Computed values

r2SCAN gives the calcium copper germanide Ca2Cu2Ge3 [Cmcm] a real dielectric function ε1(633 nm) of 10 and an optical dielectric constant (imaginary part, 633 nm) of 12.
r2SCAN predicts that Sn2P [Cmcm] has a real dielectric function ε1(633 nm) of -24 and an optical dielectric constant (imaginary part, 633 nm) of 37.
r2SCAN predicts that the Ag-In compound AgIn7 [Fm-3m] has a real dielectric function ε1(633 nm) of -42 and an optical dielectric constant (imaginary part, 633 nm) of 15.
r2SCAN predicts that the Li-Cd-Sn compound Li2CdSn [Fm-3m] has a real dielectric function ε1(633 nm) of -20 and an optical dielectric constant (imaginary part, 633 nm) of 56.
r2SCAN gives the Ca-Ag-Sn compound Ca3Ag2Sn4 [C2/m] a real dielectric function ε1(633 nm) of 10 and an optical dielectric constant (imaginary part, 633 nm) of 16.
r2SCAN predicts that the barium bismuth magnesium oxide Ba2BiMgO6 [Fm-3m] has a real dielectric function ε1(633 nm) of 2.8 and an optical dielectric constant (imaginary part, 633 nm) of 0.14.
r2SCAN gives Ba2Pt6SnP [C2/m] a real dielectric function ε1(633 nm) of 0.83 and an optical dielectric constant (imaginary part, 633 nm) of 19.
r2SCAN gives the lithium samarium germanide Li4Sm3Ge4 [Immm] a real dielectric function ε1(633 nm) of 7.3 and an optical dielectric constant (imaginary part, 633 nm) of 18.
r2SCAN+rVV10 predicts that Sn4SbTe2Se [P2/m] has a real dielectric function ε1(633 nm) of -20 and an optical dielectric constant (imaginary part, 633 nm) of 43.
r2SCAN+rVV10 gives Sn4SeS5 [C2/m] a real dielectric function ε1(633 nm) of 7.3 and an optical dielectric constant (imaginary part, 633 nm) of 6.8.
r2SCAN gives the lanthanum silver silicide La3Ag4Si2 [C2/m] a real dielectric function ε1(633 nm) of -2.0 and an optical dielectric constant (imaginary part, 633 nm) of 15.
r2SCAN gives the Ba-Ag-Zn compound Ba2AgZn2 [Amm2] a real dielectric function ε1(633 nm) of -5.7 and an optical dielectric constant (imaginary part, 633 nm) of 13.
r2SCAN gives the Ta-Mo-Ir compound Ta2MoIr [P4/mmm] a real dielectric function ε1(633 nm) of 15 and an optical dielectric constant (imaginary part, 633 nm) of 50.
r2SCAN+U gives the bismuth uranium oxide BiU3O4 [P4/mmm] a real dielectric function ε1(633 nm) of 3.7 and an optical dielectric constant (imaginary part, 633 nm) of 5.1.
r2SCAN predicts that the calcium palladium copper arsenide CaPdCuAs2 [I-4m2] has a real dielectric function ε1(633 nm) of -4.3 and an optical dielectric constant (imaginary part, 633 nm) of 14.
r2SCAN+rVV10 gives the actinium sulfide AcS [Fm-3m] a real dielectric function ε1(633 nm) of -5.3 and an optical dielectric constant (imaginary part, 633 nm) of 1.7.